Simulation summary

formula & space group & case & functional & remark & result \\
\hline
Cu2CoY8 & C2/m, #12 & - & r2SCAN & - & resistivity times mean free path along worst axis 45.6 ×10⁻¹⁶ Ω m²; spin polarisation of current 42 % \\
HfPS & Immm & - & Boltzmann equation in r²SCAN & without scattering by electrons; metallic, and in good metals electrons carry most of the heat; the lattice part leaves out scattering by electrons, so may be too high & ratio of the best direction's lattice thermal conductivity to the worst's at 300 K by the Boltzmann equation in r2SCAN 1.53; lattice thermal conductivity in its worst direction at 300 K by the Boltzmann equation in r2SCAN 13.35 W/(m K); mean lattice thermal conductivity in r2SCAN at 300 K 17.97 W/(m K) \\
strontium lanthanum gallate & I4mm, #107 & - & r2SCAN & - & electron mass (in the ab plane) 0.62 m_e; electron mass (along c) 1.0 m_e \\
In(101)/rutile-type RuO2(110) & - & - & r²SCAN+rVV10 & this method failed its lab check & work of separation 1.91 J/m²; work of adhesion (at most twice the metal's surface energy) 1.03 J/m²; contact angle 0 degrees \\
TeOF2 & P21, #4 & - & r2SCAN & - & electrons per atom (filled shells, Te 5s) 1.5; band centre from the valence band top (filled shells, Te 5s) -7.42 eV; electrons per atom (filled shells, Te 5p) 1.6; band centre from the valence band top (filled shells, Te 5p) -4.12 eV; electrons per atom (filled shells, O 2p) 5.0; band centre from the valence band top (filled shells, O 2p) -2.55 eV \\
GdNdCs2S4 & P-3m1, #164 & - & r²SCAN+rVV10 shifted to the HSE06 gap & - & refractive index at long wavelengths 2.19; electronic permittivity 4.80; refractive index at 589 nm 2.30; birefringence at long wavelengths 0.068; birefringence at 589 nm 0.087; Abbe number 14 \\
Ba3MgRuIrO9 & P-3m1 & - & r²SCAN shifted to the HSE06 gap & - & calculated onset above band gap 0.11 eV; onset of direct absorption at 10 per μm 1.49 eV; efficiency of an ideal solar cell 0.5 μm thick by direct absorption 30.4 % \\
C15H13NO7S & P-1, #2 & - & r²SCAN+rVV10 & - & quadrupole coupling size (S) 15.3 MHz; highest NQR line (S) 7.71 MHz \\
SrCdSn & P63mc & - & HSE06 & - & lowest optical phonon at the zone centre (negative if imaginary) 67.62 cm⁻¹ \\
PtO2F & C2221 & - & HSE03+SOC & doubtful: it relaxed to a cell whose proportions differ from the given one's by over 8% & calculated band gap 0.00 eV \\
LaYScMg & F-43m & - & r2SCAN & - & formation energy 0.02 eV per atom \\
Y8Te3 & C2/m & +2% biaxial strain in the (100) plane & PBEsol & - & volume 29.4 Å³ per atom \\
tungsten sulfoselenide & Pm, #6 & - & r²SCAN+rVV10 & - & density 8.26 g/cm³; energy above competing phases 8 meV/atom; cohesive energy 5.46 eV/atom \\
Al2Fe3Ge & P63/mmc, #194 & - & r2SCAN & - & unscreened plasma energy of free electrons 2.22 eV; lowest plasmon 19.03 eV; sunlight absorbed by an opaque piece 47 %; daylight through a 10 nm film 19 %; width of hyperbolic range 0.00 eV; mean interband ε2 from 800 to 2500 nm 30 \\
KTi(SO4)2·H2O & P21/m, #11 & - & r²SCAN+U & - & mean spins with what they induce (Ti) 1 μB \\
Tc2Th & P63/mmc, #194 & - & r2SCAN & - & unscreened plasma energy of free electrons 3.76 eV; least unscreened plasma energy over polarisations 2.56 eV; lowest plasmon 11.70 eV; plasmonic quality −ε1/ε2 at 633 nm 0.15; sunlight absorbed by an opaque piece 33 %; daylight through a 10 nm film 11 % \\